DFT results

Q: What does r²SCAN give for Sc5Al (P4/mmm, tetragonal)?
A: The ε2^inter(3 eV) is 11 and the ε2^inter(5 eV) is 3.7.

Task: estimate the r²SCAN result for HgBe3S2Se2 (Pmm2, orthorhombic) (+1.6% biaxial strain in the (001) plane).
Answer: calculated band gap 1.93 eV